Calculated properties

Pd4Ni intermetallic [I4/mmm, #139], (001) slab, 9.3 Å thick film by PBEsol+DMFT -> electronic heat capacity coefficient γ 36.885 mJ/(mol K²)
Mn3Cu intermetallic [Pmmn, #59], under uniaxial strain of -1.5% in the [001] direction by PBEsol+DMFT -> electronic heat capacity coefficient γ 24.292 mJ/(mol K²)